DFT results

[SevenNet-0+D3(BJ) (machine-learned potential)] α-cristobalite O₂Si [P4₁2₁2]: cell volume V (Z = 4) = 166.3 Å³
[DFT-r2SCAN] CoFe [P-6m2] (remark: doubtful): unit-cell volume = 19.80 Å³, number of atoms in the cell = 2
[DFT-r2SCAN] Cd3(BO3)N [R3m]: unit cell volume (hexagonal axes) = 301.4 Å³, number of formula units Z = 3, volume per atom = 12.56 Å³
[HSE06+D3] orthorhombic Ag₂Rb₂STe [Pmma]: cell volume V = 326.4 Å³, number of formula units Z = 2
[DFT (LDA)] tetragonal Al₂Ni₄ScTi [P4/mmm]: conventional cell volume (8 atoms) = 99.83 Å³
[DFT-PBEsol] orthorhombic AlAsGaP [Pmc2₁]: unit-cell volume = 172.0 Å³, number of formula units Z = 2
[PBE+D3(BJ)] orthorhombic AlInN₂ [Amm2]: unit cell volume = 330.7 Å³, number of formula units Z = 6
[HISS+SOC] rhombohedral AgBaZn₂ [R3̄m]: unit cell volume (hexagonal axes) = 318.4 Å³, number of atoms in the cell = 12
[DFT-HSE06] tetragonal F₅MnRb₂ [P4/mmm]: volume of the conventional unit cell = 157.2 Å³, number of formula units Z = 1
[DFT-r2SCAN] hexagonal NNb [P6̄2m]: unit cell volume (6 atoms) = 68.76 Å³
[DFT-PBE] quartz-type GeO₂: unit cell volume = 129.6 Å³, number of atoms in the cell = 9
[r2SCAN+U] WAs2O7 [P1]: volume of the unit cell = 302.0 Å³, number of formula units Z = 2